Computed values

Task: estimate the r²SCAN result for TaIr8 in I4/mmm.
Answer: unit-cell volume (18 atoms) 261.4 Å³ and volume per atom 14.52 Å³

Task: estimate the SOGGA result for Cd2Zn3Se3Te2 in R3m.
Answer: unit-cell volume (hexagonal axes) 797.2 Å³ and number of formula units Z 3

Task: estimate the r²SCAN result for Ca2Bi2(PO4)3Cl in P1.
Answer: unit-cell volume 289.2 Å³ and number of formula units Z 1

Task: estimate the PET-OMat-S (machine-learned potential) result for lithium cuprate in Immm.
Answer: unit-cell volume (Z = 2) 100.4 Å³